Computed values

langasite-type Ca₃Al₃NbSi₂O₁₄, N-for-O substitution, at (x, y, z) = (0.09, 0.23, 0.76), Wyckoff 6g by r2SCAN with HSE06 band edges → emission linewidth at 300 K for electron capture by the 0 charge state 0.82 eV
trigonal HfMo₂O₈ (space group P3̄1c), native Mo interstitial by r2SCAN+rVV10 with HSE06 band edges → emission linewidth at 300 K for electron capture by the +4 charge state 0.55 eV
strontium zinc oxide (Sr₂ZnO₃) (space group Pnma), O vacancy, 4c lattice site at (0.17, 0.25, 0.77) in reduced coordinates by r2SCAN with HSE06 band edges (remark: further charges may be stable) → emission FWHM at 300 K for hole capture in charge state +1 0.62 eV
ZrO2 (space group Pca21), Cu on Zr's site by DFT-HSE06 (remark: further charges may be stable) → emission FWHM at 300 K for hole capture in charge state -3 0.77 eV
BaMg3(CO3)4 (space group R32), Ba vacancy by r2SCAN with HSE06 band edges (remark: further charges may be stable) → emission linewidth at 300 K for electron capture by the -1 charge state 0.89 eV
ZnGeO₃ ilmenite, Al-for-Ge substitution by r2SCAN with HSE06 band edges (remark: further charges may be stable) → emission linewidth at 300 K for electron capture by the 0 charge state 0.63 eV
CaS3O10 (space group P21/c), N on O's site, site 4e at 0.18 0.65 0.35 by r2SCAN with HSE06 band edges → emission linewidth at 300 K for electron capture by the 0 charge state 0.89 eV
sodium neodymium titanium oxide (NaNdTiO₄) (space group P4/nmm), O vacancy, 2c lattice site at (0.25, 0.25, 0.91) in reduced coordinates by r2SCAN with HSE06 band edges (remark: The perfect crystal gains by a distortion that a defect or a carrier set off in another calculation, so it is probably unstable at 0 K, and these numbers are for the undistorted form) → emission FWHM at 300 K for hole capture in charge state +1 0.72 eV
Na2Ba2UO2S4 (space group P-1), S vacancy, site 2i at 0.32 0.66 0.82 by r2SCAN with HSE06 band edges (remark: further charges may be stable) → emission linewidth at 300 K for electron capture by the +2 charge state 0.42 eV
karrooite (MgTi2O5) (space group Cmcm), F on O's site, site 4c at 0 0.78 0.25 by r2SCAN with HSE06 band edges (remark: further charges may be stable) → emission FWHM at 300 K for hole capture in charge state 0 0.48 eV
Na4HgP2 (space group R-3m), P vacancy by r2SCAN+rVV10 with HSE06 band edges → emission FWHM at 300 K for hole capture in charge state 0 0.29 eV
strontium bismuth iodide (Sr₄BiI₅) (space group C2/m), Bi-on-I antisite, 2c lattice site at (0, 0, 0.5) in reduced coordinates by r2SCAN+rVV10 with HSE06 band edges → emission linewidth at 300 K for electron capture by the 0 charge state 0.35 eV
ScAlN2 (space group Pmc21), C on N's site, site 2a at 0 0.18 0.56 by r2SCAN with HSE06 band edges → emission linewidth at 300 K for electron capture by the 0 charge state 0.52 eV
Mg2AsN3 (space group Cmc21), V on Mg's site by r2SCAN with HSE06 band edges → emission linewidth at 300 K for electron capture by the +2 charge state 0.58 eV
gallium aluminum oxide (GaAlO₃) (space group Pna2₁), N-for-O substitution, site at 0.02 0.68 0.06, multiplicity 4, Wyckoff letter a by r2SCAN with HSE06 band edges → emission linewidth at 300 K for electron capture by the 0 charge state 0.77 eV
Te₄O₉ (space group R3̄), Cl-for-O substitution, crystallographic site 18f, atomic coordinates (0.03, 0.18, 0.9) by r2SCAN+rVV10 with HSE06 band edges → emission FWHM at 300 K for hole capture in charge state -1 0.60 eV